Simulation summary

| formula | space group | system | method | result |
|---|---|---|---|---|
| Heusler MnCo2Sn | - | Li atom occupying a Sn lattice site, 1 in 8 | PBEsol+DMFT | largest lasting moment of a d shell in the paramagnet 3.539 μB; largest instantaneous moment of a d shell 3.690 μB |
| Hg3AsS4Br | P63mc, No. 186 | - | DFT-r2SCAN | formation energy -0.28 eV/atom |
| BaPt2Zn4 | P42/mnm, No. 136 | - | DFT-r2SCAN | absorption of a small sphere in water (400 to 700 nm) 17 μm²/μm³; absorption of a small sphere in water (700 to 1350 nm) 5.9 μm²/μm³ |
| Mg3Si2(111) | P4/mbm, No. 127 | - | DFT-r2SCAN | surface energy 0.86 J/m2 |
| Na4TiO4 | P-1 | at 600 K | DFT-r2SCAN | lattice thermal conductivity (a) 2.1 W/(m K); lattice thermal conductivity (b) 2.1 W/(m K); lattice thermal conductivity (c) 2.3 W/(m K) |
| InxAl1−xP (x = 0.5)/Ge grown on GaAs(110) | - | - | HSE06 + spin-orbit coupling | hole barrier from the first layer into the second -1.332 eV; calculated first layer's gap 2.168 eV; calculated second layer's gap 0.711 eV |
| Ba2AgP | R-3m, No. 166 | - | r2SCAN+rVV10 | calculated band gap 0.83 eV |
| CrRh2 | P63/mmc | - | DFT-r2SCAN | states at the Fermi level 0.73 per eV per atom |